Computed values

La2MoO6 (space group I-42m); PBEsol; unit cell volume 291.6 Å³; number of atoms in the cell 18
Gd2Ce8O19 (space group P-4m2); r2SCAN; volume of the unit cell 402.8 Å³; number of atoms in the cell 29; volume per atom 13.89 Å³
Li3B13N14 (space group P21); r²SCANh; volume of the conventional unit cell 576.0 Å³; number of atoms in the cell 60
SrPtI6 (space group C2/c); r²SCAN+rVV10; cell volume (32 atoms) 1188 Å³
La3Ni2Sn2 (space group Immm); r2SCAN; unit cell volume 375.8 Å³; number of atoms in the cell 14
cubic perovskite SrNbO3 (space group Pm-3m); r²SCAN+rVV10; volume of the unit cell 65.31 Å³; number of formula units Z 1
IrNaAs (space group P4/nmm); r2SCAN; unit cell volume 114.5 Å³; number of atoms in the cell 6; volume per atom 19.09 Å³
SrPd2Ga5 (space group Immm); r2SCAN; cell volume V (16 atoms) 300.5 Å³
AuNaO (space group Cmme); AM05; cell volume V 224.8 Å³; number of formula units Z 4
MgSiAsP (space group I212121); WC; cell volume V (16 atoms) 355.9 Å³; volume per atom 22.24 Å³
TiCa2O3F2 (space group P4/nmm); r2SCAN; volume of the unit cell (16 atoms) 205.2 Å³; volume per atom 12.83 Å³
SnGeSi2O8 (space group Imm2); MACE-MPA-0 (machine-learned potential); cell volume V 230.2 Å³; number of atoms in the cell 24; volume per atom 9.594 Å³